Simulation summary

When KZnInSe₃ (space group P2₁/m) is calculated with r2SCAN+rVV10, the calculated bandgap energy is 1.86 eV.

We ran r2SCAN+rVV10 on LaBiOS₂ (space group P4/nmm) and found that its E_exf per unit area is 35.6 meV/Å², its energy per atom required to isolate a layer from the bulk is 58 meV atom⁻¹, its monolayer ionization potential is 5.31 eV and its depth of the monolayer conduction band minimum below the vacuum level is 4.17 eV.

We ran r2SCAN with HSE06 band edges on AuSb₂ on a BAs(110) substrate (remark: this method failed its lab check) and found that its n-SBH is 1.47 eV and its p-SBH is 0.29 eV.

We ran r2SCAN+rVV10 with HSE06 band edges on a vacancy on the Hg sublattice (V(Hg)) in Mg₂HgZnSe₄ (space group I4̄2m) and found that its 0–0 transition energy for electron capture starting from charge state -1 is 0.82 eV, its d_FC (electron capture, initial charge state -1) is 0.47 eV, its average phonon energy for electron capture in charge state -1 is 25 meV, its lower-bound Huang-Rhys factor for capture of an electron by the defect with charge -1 is 19.1 and its classical nonradiative multiphonon (NMP) barrier for electron capture in charge state -1 is 0.06 eV.

We ran r²SCAN on MgZnSn2As4 (space group I-4) (+2% biaxial strain in the (100) plane, other dimensions held) and found that its energy difference ΔE with respect to the unstrained lattice is 8.127 meV atom⁻¹ and its half-trace of the in-plane stress tensor (compression negative) is 2.353 GPa.

We ran HSE on Si₇Ge₉ (space group P3m1) ([0001] axis strained uniaxially by +0.8%) and found that its calculated E_g^dir is 0.989 eV, its energy difference ΔE with respect to the unstrained lattice is 0.825 meV atom⁻¹ and its uniaxial stress (+ tensile, − compressive) is 1.520 GPa.

We ran r²SCAN on Mg₂In₆Sn (space group P1̄) and found that its DOS(E_F) (with SOC) is 0.40 per eV per atom.

We ran r2SCAN+rVV10 for the defects, against the other code's G0W0 band edges on Cs₂Cd₃Te₄ (space group Ibam) and found that its p-type pinning level above the G0W0 valence band edge is 0.95 eV and its E_CBM(G0W0) − E_F at the n-type doping limit is 0.34 eV.

We ran HSE on a complex of S on the O site and Ca on the Hf site (S(O)–Ca(Hf)) in m-hafnium oxide and found that its (2+/0) charge transition level above the VBM is 1.95 eV, its (2+/0) charge transition level below the CBM is 3.74 eV, its (0/2−) charge transition level above the VBM is 2.72 eV and its (0/2−) charge transition level below the CBM is 2.97 eV.

We ran r²SCAN on Rb₂Cd(SeO₃)₂ (space group R3̄m) and found that its Rb 4p PDOS per atom integrated over occupied states is 6.0, its rubidium 4p band centre (filled states only, valence band top at zero) is -8.90 eV, its Cd 4d PDOS per atom integrated over occupied states is 10, its cadmium 4d band centre (filled states only, valence band top at zero) is -6.13 eV, its Se 4p PDOS per atom integrated over occupied states is 2.2 and its selenium 4p band centre (filled states only, valence band top at zero) is -4.41 eV.

We ran r²SCAN on PtSiBi (space group C2/m) and found that its electric field gradient V_zz at Si is -0.88 ×10²¹ V/m², its asymmetry parameter η of the Si EFG tensor is 0.99, its electric field gradient V_zz at Bi is 26.3 ×10²¹ V/m², its asymmetry parameter η of the Bi EFG tensor is 0.30, its absolute value of the nuclear quadrupole coupling constant of bismuth is 269 MHz and its highest pure quadrupole resonance frequency of bismuth is 44.5 MHz.

We ran r²SCAN on BaZnIrO₅ (space group C2/c) and found that its energy offset ΔE to the next same-spin valence band is 0.00 eV.

We ran r2SCAN+rVV10 shifted to the HSE06 gap on chalcopyrite copper indium telluride and found that its static index of refraction (electronic only) is 3.20, its high-frequency relative permittivity is 10.3, its 589 nm refractive index is 4.07, its Δn (long-wavelength limit) is 0.084, its birefringence (λ = 589 nm) is 0.010 and its direct absorption onset at α = 1 μm⁻¹ is 1.05 eV. In experiments on it, the refractive index is 3.4 (chalcopyrite) and the electronic permittivity is 9.2 (chalcopyrite).

We ran HSE on a neutral Mg-on-Zn antisite (Mg(Zn)) (site 2 of 4) in Mg₃ScZn₈ (space group P3m1) (36-atom supercell, elemental reference states) (remark: doubtful: it includes the strain energy of another functional's geometry) and found that its energy of formation is 0.73 eV.

We ran HSE06+D3(BJ) on V₂PtS₄Se₂ (space group C2/m) and found that its formation energy is -0.84 eV per atom.

When Sc4P3 (space group I-43d) is calculated with r²SCAN, the plasma energy is 2.64 eV, the Fermi velocity v_F (rms) is 2.24 ×10⁵ m/s and the ρ_0 × λ is 16.8 ×10⁻¹⁶ Ω m².

We ran GGA-PBEsol on a neutral Cr vacancy in MnCr2WO8 (space group Cmmm) (24-atom cell, from the pure elements) (remark: not the ground state) and found that its energy of formation is 4.52 eV.

When Sc3Zr3Si2P4S24Cl (space group P1) is calculated with r2SCAN+rVV10, the formation energy is -1.12 eV per atom.

When Co₆Ni₄Pd₃Cu₁₁ (space group I4/mmm) (u: 6.8, double counting: fixed, bands: pbesol, kelvin: 600) is calculated with PBEsol+DMFT at 600 K with U = 6.8 eV and a fixed double counting, the spectral weight on magnetic ions normalised to the total at the poorer edge of the DMFT energy gap, assigned 0 if there is no gap or a broad band sets it is 0.00 %.

We ran r²SCAN on BaAu2F12 (space group P-43m) and found that its energy above hull (E_hull) is 39 meV atom⁻¹, its cohesive energy per atom is 2.97 eV per atom, its density ρ is 4.66 g/cm^3 and its energy of formation including the spin-orbit interaction is -1.714 eV per atom.

When LaPd₄Sn₂ (space group I4/mcm) is calculated with GGA-PBEsol, the K_0 is 130 GPa.

We ran r2SCAN+U on CaNi2F6 (space group P-31m) and found that its hole effective density of states (Nv) at 300 K is 3.5e+21 cm^-3, its energy offset ΔE to the next same-spin valence band is 0.00 eV and its separation of the valence-band edges of the two spin channels is 0.01 eV.

We ran PBEsol+D3(BJ) on a neutral In vacancy (6-fold site) in CdZnIn4O8 (space group C2/m) (28-atom cell, from the pure elements) (remark: doubtful: it includes the strain energy of another functional's geometry) and found that its energy of formation is 8.96 eV.

When Ga₄SnSe₇ (space group Pc) is calculated with r2SCAN+rVV10, the single-crystal elastic constant C44 is 16.9 GPa, the single-crystal elastic constant C55 is 11.0 GPa, the single-crystal elastic constant C66 is 14.8 GPa, the single-crystal elastic constant C15 is -0.2 GPa, the single-crystal elastic constant C25 is -0.5 GPa and the single-crystal elastic constant C35 is -4.1 GPa.